Calculated properties

Formula; Symmetry; System; Functional; Remark; Result
zinc-blende SiGe; F-43m; B on Ge's site next to a vacancy of Ge, an ordered alloy; HSE06; "B_Ge–v_Ge(0) can rearrange into a lower defect; B_Ge–v_Ge(-1) can rearrange into a lower defect"; "(0/−) acceptor level above the valence band 0.45 eV; (0/−) acceptor level below the conduction band 0.65 eV"
Sr2Pt2GaSn3; Cm; -; r2SCAN; -; "imaginary part of the interband dielectric function at 0.5 eV 44; imaginary part of the interband dielectric function at 0.75 eV 34; imaginary part of the interband dielectric function at 1 eV 25; imaginary part of the interband dielectric function at 1.25 eV 19; imaginary part of the interband dielectric function at 1.5 eV 15; imaginary part of the interband dielectric function at 2 eV 14"
PbFe2F6; P-31m; -; r2SCAN+rVV10; -; total magnetic moment per atom 0.9 μB/atom
AgCuF6; P312; at 600 K; r2SCAN; -; "lattice thermal conductivity κL 4.2 W/(m K); isotopically pure lattice thermal conductivity 4.2 W/(m K); lattice thermal conductivity at a grain size of 100 nm 3.4 W/(m K); lattice thermal diffusivity (D_lat) 1.3 mm²/s; isochoric heat capacity per unit volume 3.34 MJ/(m³ K); heat-capacity-weighted anharmonic linewidth-to-frequency ratio in percent 3.8"
BaPd2As2; P4/nmm, no. 129; -; r2SCAN; -; "shortest Pd–As distance 2.56 Å; shortest Ba–As distance 3.40 Å"
Ag3IrI2Cl6; C2/m, no. 12; -; HSE06; -; calculated Eg 0.0 eV
Mn4O7; P-1; -; r2SCAN+U; the magnetic order is undecided; total magnetic moment per atom 0.0 μB/atom
Sr8RhPdAu2; P2/m, no. 10; -; r2SCAN; -; "Rh 4d electron count per atom (filled states) 9.2; occupied Rh 4d band center relative to the Fermi level -1.59 eV; Pd 4d electron count per atom (filled states) 9.8; occupied Pd 4d band center relative to the Fermi level -2.80 eV; Au 5d electron count per atom (filled states) 9.9; occupied Au 5d band center relative to the Fermi level -4.85 eV"
Cu2ZnSnTe2Se2; C2; holes; r2SCAN + spin-orbit coupling; The undoped crystal's own electrons and holes change the coefficient by 10 μV/K or more up to 10¹⁹ per cm³ at 300 K, up to 10²⁰ at 600 K and up to 10²⁰ at 900 K, and the second set's often at heavier doping and lower temperature too. Those values, of which some even have their sign reversed, hang on the gap, and on giving electrons and holes the same relaxation time. r2SCAN usually makes a gap too narrow. HSE06 gives these bands a gap of 0.50 eV; "S (300 K, doping 1e+18 cm⁻³) -75 μV/K; S (300 K, doping 1e+19 cm⁻³) 114 μV/K; S (300 K, doping 1e+20 cm⁻³) 115 μV/K; S (300 K, doping 1e+21 cm⁻³) 49 μV/K"
K3WO3F3; R3; -; r2SCAN shifted to the HSE06 gap; -; "refractive index at 589 nm (E ⊥ c) 1.67; refractive index nc at 589 nm 1.55"
Na2CdSn; P63/mmc; -; HSE06; -; calculated Eg 0.0 eV
WIr2In; P4/mmm, no. 123; -; HSE12s+SOC; -; softest optical mode frequency at q = 0 (negative if unstable) 102.0 1/cm
TiRuAl2; F-43m, no. 216; -; HSE06; -; "optical permittivity ε_opt 23.6; optical refractive index 4.86; n_max − n_min 0.000; normal-incidence reflectivity from ε∞ 0.434; electronic polarisability 12.1 Å³ per formula unit"
K2Y2TeS6; C2/m; -; r2SCAN+rVV10; -; "ΔE_hull 29 meV/atom; cohesive energy 4.44 eV atom⁻¹; volumetric mass density 3.18 g/cm^3; formation energy with SOC -1.571 eV atom⁻¹"
chalcopyrite zinc silicon phosphide; -; Al on the Si site; r2SCAN with HSE06 band edges; -; "(0/−) acceptor level above the valence band 0.04 eV; (0/−) acceptor level below the conduction band 1.94 eV"
NaCa2AsO; P4/mmm, no. 123; -; HSE06; -; formation energy from the elements -1.7 eV atom⁻¹
CsB5O6(OH)4·2H2O; C2/c, no. 15; -; r2SCAN+rVV10 shifted to the HSE06 gap; -; "refractive index in the long-wavelength limit 1.49; optical permittivity ε_opt 2.23; optical constant n at 589 nm 1.50; long-wavelength birefringence 0.056; birefringence (λ = 589 nm) 0.058; reciprocal dispersive power 86"
Ti3Ni2Pd2As4; Pm, no. 6; -; r2SCAN; -; "mean Bader basin volume V_Bader of Ti 10.3 Å^3; mean Bader basin volume V_Bader of Ni 12.3 Å^3; mean Bader basin volume V_Bader of Pd 17.8 Å^3; mean Bader basin volume V_Bader of As 20.1 Å^3"
PaUO5; C2/c, no. 15; -; r2SCAN; -; "electron effective mass along the b axis 1.1 m0; c-axis electron effective mass 1.3 m0"
Fe5Co2Ni; F222, no. 22; -; MN15-L; -; calculated Eg 0.0 eV
HfNb2C2(01-18) surface; R-3m, no. 166; -; r2SCAN; -; vacuum work function 3.6 eV
Ti (0001)/Zr3GeO8 (101) interface; -; -; r2SCAN+rVV10; -; "closest atomic contact across the interface 2.01 Å; interfacial dipole shift 1.73 eV"
AuPS4; P-1, no. 2; O on the S site, most favourable growth environment for this defect, position 2i, (x, y, z) = (0.19, 0.77, 0.48); r2SCAN+rVV10 with HSE06 band edges; -; "formation energy (charge 0, Fermi level at VBM) 0.99 eV; formation energy (charge -1, Fermi level at VBM) 2.84 eV; formation energy (charge -2, Fermi level at VBM) 4.90 eV"
ZnSnP4O12; C2/c, no. 15; -; r2SCAN; -; "main component Vzz of the EFG tensor at Zn 7.14 ×10²¹ V/m²; EFG asymmetry parameter η at the Zn site 0.30; magnitude of CQ(Zn) 21.0 MHz; Zn NQR frequency ν_NQR (highest line) 6.21 MHz; main component Vzz of the EFG tensor at Sn 4.44 ×10²¹ V/m²; EFG asymmetry parameter η at the Sn site 0.96"